Simulation summary

r2SCAN predicts that MgB<sub>4</sub> [Pnma] has a lattice thermal conductivity in its best direction at 300 K by the Boltzmann equation in r2SCAN of 17.18 W/(m K).
r²SCAN+rVV10 predicts that MgGaAlS<sub>4</sub> [I-4] has a lattice thermal conductivity in its best direction at 300 K by the Boltzmann equation in r2SCAN of 13.42 W/(m K).
r²SCAN+rVV10 gives PtHf<sub>5</sub>Zr<sub>6</sub>S<sub>24</sub> [P-31m] (temperature: 300) a lattice thermal conductivity in its best direction at 300 K by the Boltzmann equation in r2SCAN of 4.36 W/(m K), a mean lattice thermal conductivity with one isotope of each element at 300 K by the Boltzmann equation in r2SCAN of 3.55 W/(m K), a share of the heat-carrying phonons' scattering that is by four-phonon collisions at 300 K by the Boltzmann equation in r2SCAN of 7.4 %, a free path beyond which half of the heat is carried at 300 K by the Boltzmann equation in r2SCAN of 101.7 nm, a lattice thermal conductivity along a at 300 K by the Boltzmann equation in r2SCAN of 4.36 W/(m K) and a lattice thermal conductivity along b at 300 K by the Boltzmann equation in r2SCAN of 4.36 W/(m K).
r2SCAN predicts that ScGaO<sub>3</sub> [C2/m] (temperature: 300) has a lattice thermal conductivity in its best direction at 300 K by the Boltzmann equation in r2SCAN of 32.08 W/(m K), a mean lattice thermal conductivity with one isotope of each element at 300 K by the Boltzmann equation in r2SCAN of 22.17 W/(m K), a share of the heat-carrying phonons' scattering that is by four-phonon collisions at 300 K by the Boltzmann equation in r2SCAN of 3.7 %, a free path beyond which half of the heat is carried at 300 K by the Boltzmann equation in r2SCAN of 61.4 nm, a lattice thermal conductivity along a at 300 K by the Boltzmann equation in r2SCAN of 15.35 W/(m K) and a lattice thermal conductivity along b at 300 K by the Boltzmann equation in r2SCAN of 32.08 W/(m K).
r2SCAN predicts that CuIn<sub>2</sub>AsTe<sub>2</sub> [I-4m2] (temperature: 300) (remark: without scattering by electrons) has a lattice thermal conductivity in its best direction at 300 K by the Boltzmann equation in r2SCAN of 9.75 W/(m K), a mean lattice thermal conductivity with one isotope of each element at 300 K by the Boltzmann equation in r2SCAN of 8.84 W/(m K), a lattice thermal conductivity along a at 300 K by the Boltzmann equation in r2SCAN of 9.75 W/(m K), a lattice thermal conductivity along b at 300 K by the Boltzmann equation in r2SCAN of 9.75 W/(m K) and a lattice thermal conductivity along c at 300 K by the Boltzmann equation in r2SCAN of 6.75 W/(m K).
r2SCAN predicts that kesterite Cu<sub>2</sub>ZnSiTe<sub>4</sub> (temperature: 300) has a lattice thermal conductivity in its best direction at 300 K by the Boltzmann equation in r2SCAN of 7.78 W/(m K), a mean lattice thermal conductivity with one isotope of each element at 300 K by the Boltzmann equation in r2SCAN of 7.95 W/(m K), a share of the heat-carrying phonons' scattering that is by four-phonon collisions in r2SCAN at 300 K of 13.6 %, a free path beyond which half of the heat is carried at 300 K by the Boltzmann equation in r2SCAN of 127.2 nm, a lattice thermal conductivity along a at 300 K by the Boltzmann equation in r2SCAN of 7.78 W/(m K) and a lattice thermal conductivity along b at 300 K by the Boltzmann equation in r2SCAN of 7.78 W/(m K).
r²SCAN+rVV10 predicts that monoclinic BiScO<sub>3</sub> has a lattice thermal conductivity in its best direction at 300 K by the Boltzmann equation in r2SCAN of 2.69 W/(m K).
r²SCAN+rVV10 predicts that Sr<sub>3</sub>LaBi<sub>3</sub> [Cc] has a lattice thermal conductivity in its best direction at 300 K by the Boltzmann equation in r2SCAN of 1.25 W/(m K).